r2SCAN+rVV10 gives amorphous Si₀.₈₂P₀.₁₈O₂.₀₉ (remark: a learned potential made the glass) a harmonic heat capacity (100 K) of 0.262 J/(g K), a harmonic heat capacity (150 K) of 0.409 J/(g K), a harmonic heat capacity (200 K) of 0.535 J/(g K), a harmonic heat capacity (250 K) of 0.641 J/(g K), a harmonic heat capacity (300 K) of 0.731 J/(g K) and a harmonic heat capacity (400 K) of 0.869 J/(g K).

r2SCAN+rVV10 gives amorphous Hf₀.₅₆Si₀.₂₉Sc₀.₁₅O₁.₉₂₅ (remark: a learned potential made the glass) a harmonic heat capacity (100 K) of 0.142 J/(g K), a harmonic heat capacity (150 K) of 0.215 J/(g K), a harmonic heat capacity (200 K) of 0.273 J/(g K), a harmonic heat capacity (250 K) of 0.319 J/(g K), a harmonic heat capacity (300 K) of 0.354 J/(g K) and a harmonic heat capacity (400 K) of 0.401 J/(g K).

r2SCAN+rVV10 predicts that amorphous Ga₀.₃As₀.₀₆Te₀.₆₄ (remark: a learned potential made the glass) has a harmonic heat capacity (100 K) of 0.180 J/(g K), a harmonic heat capacity (150 K) of 0.205 J/(g K), a harmonic heat capacity (200 K) of 0.216 J/(g K), a harmonic heat capacity (250 K) of 0.222 J/(g K), a harmonic heat capacity (300 K) of 0.225 J/(g K) and a harmonic heat capacity (400 K) of 0.229 J/(g K).

r2SCAN+rVV10 gives amorphous Ta76Si24 oxide (remark: a learned potential made the glass) a harmonic heat capacity (100 K) of 0.138 J/(g K), a harmonic heat capacity (150 K) of 0.203 J/(g K), a harmonic heat capacity (200 K) of 0.255 J/(g K), a harmonic heat capacity (250 K) of 0.295 J/(g K), a harmonic heat capacity (300 K) of 0.326 J/(g K) and a harmonic heat capacity (400 K) of 0.369 J/(g K).

r2SCAN+rVV10 predicts that amorphous Si–C (13 at.% Si and 87 at.% C, 2.571 g/cm3) (remark: a learned potential made the glass) has a harmonic heat capacity (100 K) of 0.131 J/(g K), a harmonic heat capacity (150 K) of 0.282 J/(g K), a harmonic heat capacity (200 K) of 0.443 J/(g K), a harmonic heat capacity (250 K) of 0.599 J/(g K), a harmonic heat capacity (300 K) of 0.742 J/(g K) and a harmonic heat capacity (400 K) of 0.982 J/(g K).

r2SCAN+rVV10 predicts that amorphous Hf50Si23Lu14Al13 oxide (remark: a learned potential made the glass) has a harmonic heat capacity (500 K) of 0.401 J/(g K) and a harmonic heat capacity (600 K) of 0.418 J/(g K).

r2SCAN+rVV10 gives amorphous Ta58Si19Ti16Hf7 oxide (remark: a learned potential made the glass) a harmonic heat capacity (500 K) of 0.423 J/(g K) and a harmonic heat capacity (600 K) of 0.440 J/(g K).

r2SCAN+rVV10 predicts that amorphous hafnium zirconium lanthanum oxynitride (Zr/(Hf+Zr+La) = 0.36, La/(Hf+Zr+La) = 0.25, N/(N+O) = 0.06) (remark: a learned potential made the glass) has a harmonic heat capacity (100 K) of 0.145 J/(g K), a harmonic heat capacity (150 K) of 0.214 J/(g K), a harmonic heat capacity (200 K) of 0.266 J/(g K), a harmonic heat capacity (250 K) of 0.304 J/(g K), a harmonic heat capacity (300 K) of 0.331 J/(g K) and a harmonic heat capacity (400 K) of 0.365 J/(g K).

r2SCAN predicts that amorphous Ga75Co25 (remark: a learned potential made the glass) has a harmonic heat capacity (100 K) of 0.246 J/(g K), a harmonic heat capacity (150 K) of 0.302 J/(g K), a harmonic heat capacity (200 K) of 0.329 J/(g K), a harmonic heat capacity (250 K) of 0.343 J/(g K), a harmonic heat capacity (300 K) of 0.352 J/(g K) and a harmonic heat capacity (400 K) of 0.360 J/(g K).

r2SCAN+rVV10 predicts that amorphous La₂O₃–Nb₂O₅–B₂O₃–SiO₂–MgO (6.6 mol% La₂O₃, 3.5 mol% Nb₂O₅, 19.4 mol% B₂O₃, 8.1 mol% SiO₂, 62.4 mol% MgO) (remark: a learned potential made the glass) has a harmonic heat capacity (500 K) of 0.838 J/(g K) and a harmonic heat capacity (600 K) of 0.882 J/(g K).

r2SCAN+rVV10 gives amorphous Ga₀.₄₅Sn₀.₃₅Zn₀.₂O₁.₅₇₅ (remark: a learned potential made the glass) a harmonic heat capacity (500 K) of 0.515 J/(g K) and a harmonic heat capacity (600 K) of 0.533 J/(g K).

r2SCAN gives amorphous Ni₀.₅₄Ti₀.₂₇Zr₀.₁₉ (remark: a learned potential made the glass) a harmonic heat capacity (100 K) of 0.244 J/(g K), a harmonic heat capacity (150 K) of 0.315 J/(g K), a harmonic heat capacity (200 K) of 0.349 J/(g K), a harmonic heat capacity (250 K) of 0.366 J/(g K), a harmonic heat capacity (300 K) of 0.377 J/(g K) and a harmonic heat capacity (400 K) of 0.388 J/(g K).

r2SCAN predicts that amorphous Co₀.₇₃Ta₀.₁₇Cu₀.₁ (remark: a learned potential made the glass; some cells are partly ordered) has a harmonic heat capacity (500 K) of 0.303 J/(g K) and a harmonic heat capacity (600 K) of 0.306 J/(g K).

r2SCAN gives amorphous Fe₀.₅₄Co₀.₂₃P₀.₂₃ (remark: a learned potential made the glass) a harmonic heat capacity (500 K) of 0.472 J/(g K) and a harmonic heat capacity (600 K) of 0.477 J/(g K).

r2SCAN predicts that amorphous Ti75Al25 (remark: a learned potential made the glass; some cells are partly ordered) has a harmonic heat capacity (500 K) of 0.564 J/(g K) and a harmonic heat capacity (600 K) of 0.570 J/(g K).

r2SCAN+rVV10 gives amorphous Ta₀.₇₆Bi₀.₂₄O₂.₂₆ (remark: a learned potential made the glass) a harmonic heat capacity (100 K) of 0.129 J/(g K), a harmonic heat capacity (150 K) of 0.182 J/(g K), a harmonic heat capacity (200 K) of 0.222 J/(g K), a harmonic heat capacity (250 K) of 0.253 J/(g K), a harmonic heat capacity (300 K) of 0.275 J/(g K) and a harmonic heat capacity (400 K) of 0.305 J/(g K).